compound	space group	functional	result
NiSc2O5	P42/mbc	r²SCAN+U	unit cell volume 347.2 Å³; number of atoms in the cell 32
AuAgCl6	P312	PBEsol	unit cell volume (Z = 1) 181.5 Å³
Ni12Cu2Si7	P-6	r²SCAN	unit cell volume 229.7 Å³; number of formula units Z 1
SiC7	P-43m	Tersoff (force field)	volume of the unit cell 53.70 Å³; number of formula units Z 1; volume per atom 6.713 Å³
Ca2NiVO6	P4/mmm	SevenNet-0 (machine-learned potential)	unit cell volume 111.1 Å³; number of formula units Z 1
RaCoCl4	I41/amd	r²SCAN+U+rVV10	conventional cell volume 794.6 Å³; number of formula units Z 4; volume per atom 33.11 Å³
AgCNTe	Pnnm	PBEsol	unit cell volume (16 atoms) 401.6 Å³
BAlN2	R-3m	LDA	conventional cell volume (hexagonal axes) 79.25 Å³; number of atoms in the cell 12
ScAuGa	P-6m2	r²SCAN	unit cell volume 110.2 Å³; number of atoms in the cell 6
akimotoite (MgSiO3)	R-3	rigid-ion Morse (force field)	conventional cell volume (hexagonal axes, Z = 6) 277.7 Å³
CrSnSe3	R-3	r²SCAN	unit cell volume (hexagonal axes) 712.5 Å³; number of atoms in the cell 30; volume per atom 23.75 Å³
3R-MoS2	R3m	LDA	cell volume V (hexagonal axes, Z = 3) 151.5 Å³
In2LiGe	F-43m	PBEsol	cell volume V (Z = 4) 343.3 Å³; volume per atom 21.45 Å³
VSiC2	P63mc	r²SCAN	unit cell volume 87.37 Å³; number of formula units Z 2
Na2CuScF6	Fm-3m	PBEsol	unit cell volume (Z = 4) 563.8 Å³; volume per atom 14.09 Å³
cadmium orthosilicate	Pnma	HSE06	cell volume 367.6 Å³; number of atoms in the cell 28; volume per atom 13.13 Å³
Ba5Sc4O11	I4/mmm	r²SCAN	cell volume V (40 atoms) 651.2 Å³; volume per atom 16.28 Å³
Hf4AgZnAlGa5	P-1	PBE	cell volume V (Z = 1) 208.1 Å³
Ca3Au8	Im-3m	MACE-MPA-0 (machine-learned potential)	cell volume V (Z = 4) 1025 Å³
BeMoO4	I-4	r²SCAN+rVV10	volume of the unit cell (12 atoms) 203.0 Å³
ordered HgS0.4Te0.6	I-4m2	SG4	cell volume V (20 atoms) 615.2 Å³; volume per atom 30.76 Å³
sodium monoxide	Fm-3m	PBE	cell volume (12 atoms) 174.9 Å³
CrMo2O8	P-3m1	r²SCAN+rVV10	volume of the conventional unit cell 155.4 Å³; number of atoms in the cell 11
Ag2ZnF5	Cc	r²SCAN	volume of the conventional unit cell (Z = 4) 434.6 Å³